PET-OMat-S (machine-learned potential) run on PbMnF6 in R-3m finished: conventional cell volume (hexagonal axes, 24 atoms) = 323.4 Å³, volume per atom = 13.48 Å³
r²SCAN+D3(BJ) run on Al5Si in Cmmm finished: conventional cell volume (Z = 2) = 182.0 Å³
r²SCAN run on Cd3 S3 Se1 Zn1 in R3m finished: conventional cell volume (hexagonal axes) = 591.8 Å³, number of formula units Z = 3
r²SCAN+U run on Cs2 F6 Mn1 Na1 in I4/mmm finished: conventional cell volume (20 atoms) = 332.4 Å³, volume per atom = 16.62 Å³